Calculated properties

formula  space group  system  theory  result
ZnMnInS4  Imma  at 300 K  r2SCAN  cubic anharmonicity of the forces at classical thermal amplitudes as a percentage of the harmonic term 20; % of heat-carrying phonon scattering from 4ph processes 8; percentage of κ_lat carried by phonon coherences 6
SrPdF4  I4/mcm, No. 140  temperature: 600 K  r2SCAN  cubic anharmonicity of the forces at classical thermal amplitudes as a percentage of the harmonic term 29; % of heat-carrying phonon scattering from 4ph processes 17; percentage of κ_lat carried by phonon coherences 14
IrP2  P21/c  at 300 K  r2SCAN  cubic anharmonicity of the forces at classical thermal amplitudes as a percentage of the harmonic term 10; % of heat-carrying phonon scattering from 4ph processes 1; percentage of κ_lat carried by phonon coherences 0.00
RbNaO  P4/nmm, No. 129  temperature: 300 K  r2SCAN  cubic anharmonicity of the forces at classical thermal amplitudes as a percentage of the harmonic term 20; % of heat-carrying phonon scattering from 4ph processes 22; percentage of κ_lat carried by phonon coherences 11
Ba2TaMoN5  Cmc21, No. 36  temperature: 600 K  r2SCAN  cubic anharmonicity of the forces at classical thermal amplitudes as a percentage of the harmonic term 21; % of heat-carrying phonon scattering from 4ph processes 13; percentage of κ_lat carried by phonon coherences 21
SrRuOsO6  P312  at 600 K  r2SCAN  cubic anharmonicity of the forces at classical thermal amplitudes as a percentage of the harmonic term 24; % of heat-carrying phonon scattering from 4ph processes 9; percentage of κ_lat carried by phonon coherences 12
rubidium chloroplatinate (Rb2PtCl6)  Fm-3m, No. 225  temperature: 300 K  r2SCAN+rVV10  cubic anharmonicity of the forces at classical thermal amplitudes as a percentage of the harmonic term 20; % of heat-carrying phonon scattering from 4ph processes 33; percentage of κ_lat carried by phonon coherences 11
Na2Zn2Si2O7  Ama2, No. 40  temperature: 300 K  r2SCAN  cubic anharmonicity of the forces at classical thermal amplitudes as a percentage of the harmonic term 16; % of heat-carrying phonon scattering from 4ph processes 16; percentage of κ_lat carried by phonon coherences 14
O1-cobalt(IV) oxide  P-3m1, No. 164  temperature: 300 K  r2SCAN+U+rVV10  cubic anharmonicity of the forces at classical thermal amplitudes as a percentage of the harmonic term 12; % of heat-carrying phonon scattering from 4ph processes 5; percentage of κ_lat carried by phonon coherences 0.00
Sr2Pt3O9  I23, No. 197  temperature: 600 K  r2SCAN  cubic anharmonicity of the forces at classical thermal amplitudes as a percentage of the harmonic term 19; % of heat-carrying phonon scattering from 4ph processes 12; percentage of κ_lat carried by phonon coherences 14
NiVO3  P-1, No. 2  temperature: 300 K  r2SCAN+U  cubic anharmonicity of the forces at classical thermal amplitudes as a percentage of the harmonic term 15; % of heat-carrying phonon scattering from 4ph processes 4; percentage of κ_lat carried by phonon coherences 3
CoAuS2  R-3m, No. 166  temperature: 300 K  r2SCAN  cubic anharmonicity of the forces at classical thermal amplitudes as a percentage of the harmonic term 14; % of heat-carrying phonon scattering from 4ph processes 17; percentage of κ_lat carried by phonon coherences 0.00
BiInTeO6  P-31c, No. 163  temperature: 600 K  r2SCAN  cubic anharmonicity of the forces at classical thermal amplitudes as a percentage of the harmonic term 20; % of heat-carrying phonon scattering from 4ph processes 15; percentage of κ_lat carried by phonon coherences 22
HgBeS2  I-42d, No. 122  temperature: 300 K  r2SCAN  cubic anharmonicity of the forces at classical thermal amplitudes as a percentage of the harmonic term 20; % of heat-carrying phonon scattering from 4ph processes 24; percentage of κ_lat carried by phonon coherences 9
Ca3AlN3  Cmce, No. 64  temperature: 600 K  r2SCAN  cubic anharmonicity of the forces at classical thermal amplitudes as a percentage of the harmonic term 21; % of heat-carrying phonon scattering from 4ph processes 14; percentage of κ_lat carried by phonon coherences 36
Ca5Se4S  Immm, No. 71  temperature: 600 K  r2SCAN+rVV10  cubic anharmonicity of the forces at classical thermal amplitudes as a percentage of the harmonic term 26; % of heat-carrying phonon scattering from 4ph processes 15; percentage of κ_lat carried by phonon coherences 6
calcium pyroantimonate (Ca2Sb2O7)  Fd-3m, No. 227  temperature: 600 K  r2SCAN  cubic anharmonicity of the forces at classical thermal amplitudes as a percentage of the harmonic term 19; % of heat-carrying phonon scattering from 4ph processes 9; percentage of κ_lat carried by phonon coherences 11
SrSnS3  Pnma  at 300 K  r2SCAN  cubic anharmonicity of the forces at classical thermal amplitudes as a percentage of the harmonic term 18; % of heat-carrying phonon scattering from 4ph processes 6; percentage of κ_lat carried by phonon coherences 9
InS  R3m  at 300 K  r2SCAN+rVV10  cubic anharmonicity of the forces at classical thermal amplitudes as a percentage of the harmonic term 19; % of heat-carrying phonon scattering from 4ph processes 14; percentage of κ_lat carried by phonon coherences 0.00
Cu2HgGeTe2Se2  C2, No. 5  temperature: 300 K  r2SCAN+rVV10  cubic anharmonicity of the forces at classical thermal amplitudes as a percentage of the harmonic term 24; % of heat-carrying phonon scattering from 4ph processes 24; percentage of κ_lat carried by phonon coherences 5
Mg3In2Se6  R3, No. 146  temperature: 600 K  r2SCAN+rVV10  cubic anharmonicity of the forces at classical thermal amplitudes as a percentage of the harmonic term 30; % of heat-carrying phonon scattering from 4ph processes 18; percentage of κ_lat carried by phonon coherences 8
dolomite (calcium magnesium dicarbonate)  -  temperature: 600 K  r2SCAN  cubic anharmonicity of the forces at classical thermal amplitudes as a percentage of the harmonic term 18; % of heat-carrying phonon scattering from 4ph processes 25; percentage of κ_lat carried by phonon coherences 17
LiSrGaN2  C2/m  at 300 K  r2SCAN  cubic anharmonicity of the forces at classical thermal amplitudes as a percentage of the harmonic term 17; % of heat-carrying phonon scattering from 4ph processes 10; percentage of κ_lat carried by phonon coherences 16
rhombohedral trinickel carbide  -  temperature: 300 K  r2SCAN  cubic anharmonicity of the forces at classical thermal amplitudes as a percentage of the harmonic term 20; % of heat-carrying phonon scattering from 4ph processes 15; percentage of κ_lat carried by phonon coherences 5
Rb3NaTh2S6  C2/m, No. 12  temperature: 600 K  r2SCAN+rVV10  cubic anharmonicity of the forces at classical thermal amplitudes as a percentage of the harmonic term 29; % of heat-carrying phonon scattering from 4ph processes 15; percentage of κ_lat carried by phonon coherences 19
Cs2PtC2  P-3m1, No. 164  temperature: 600 K  r2SCAN  cubic anharmonicity of the forces at classical thermal amplitudes as a percentage of the harmonic term 26; % of heat-carrying phonon scattering from 4ph processes 31; percentage of κ_lat carried by phonon coherences 8
AuSiP  R3m, No. 160  temperature: 300 K  r2SCAN  cubic anharmonicity of the forces at classical thermal amplitudes as a percentage of the harmonic term 15; % of heat-carrying phonon scattering from 4ph processes 28; percentage of κ_lat carried by phonon coherences 0.00
YAlWO6  P-31c, No. 163  temperature: 300 K  r2SCAN  cubic anharmonicity of the forces at classical thermal amplitudes as a percentage of the harmonic term 14; % of heat-carrying phonon scattering from 4ph processes 3; percentage of κ_lat carried by phonon coherences 6
Zr2InN  P63/mmc, No. 194  temperature: 600 K  r2SCAN  cubic anharmonicity of the forces at classical thermal amplitudes as a percentage of the harmonic term 19; % of heat-carrying phonon scattering from 4ph processes 11; percentage of κ_lat carried by phonon coherences 1
scheelite-type hafnium(IV) silicate  -  temperature: 300 K  r2SCAN  cubic anharmonicity of the forces at classical thermal amplitudes as a percentage of the harmonic term 11; % of heat-carrying phonon scattering from 4ph processes 2; percentage of κ_lat carried by phonon coherences 2
BaPt(PO4)2  C2/m, No. 12  temperature: 300 K  r2SCAN  cubic anharmonicity of the forces at classical thermal amplitudes as a percentage of the harmonic term 13
strontium metasilicate (SrSiO3)  P-1, No. 2  temperature: 600 K  r2SCAN  cubic anharmonicity of the forces at classical thermal amplitudes as a percentage of the harmonic term 20; % of heat-carrying phonon scattering from 4ph processes 12; percentage of κ_lat carried by phonon coherences 32